Ba2Ta3WO12 (space group R-3m) by r2SCAN+U => energy separation to the next valence band of the same spin 2.06 eV